Computed values

Crystal; Symmetry; System; Functional; Result
CsTl2TiI6; P1; -; r2SCAN+U+rVV10; Ti magnetic moment 0.97 μB
Pnma Ca2SiO4(010) on R-3 MnTiO3(01-12); -; -; r2SCAN+rVV10 with HSE06 band edges; "valence-band edge of Ca2SiO4 above that of MnTiO3 -1.57 eV; conduction-band edge of Ca2SiO4 above that of MnTiO3 1.01 eV"
Ca2O8Pd3; C2/m, monoclinic; -; r2SCAN; "Ca-site V_zz -3.10 ×10²¹ V/m²; electric field gradient asymmetry η at the calcium nucleus 0.29; size of the Ca NMR quadrupolar coupling C_Q 3.06 MHz; highest NQR transition frequency for Ca 0.649 MHz"
CGeMn3; Cmcm, orthorhombic; -; r2SCAN; magnetic moment per atom 0.00 μB per atom
PdGa; Pm-3m; -; LDA; density of states within about 0.4 eV of the Fermi energy 0.346 states/eV per atom
Cu2ZnHfS4; I-42m; at 300 K; r2SCAN; "third- to second-order force ratio F_3/F_2 in percent at classical thermal displacements 21; four-phonon share of heat-carrying phonon scattering in per cent 22; Wigner coherence term as a percentage of total κ_L 3"
C23H15NO; P-1, triclinic; -; r2SCAN+rVV10; calculated electronic band gap 1.38 eV
Ti6Al3C2N; Cm; -; PBEsol; formation energy per atom -0.93 eV per atom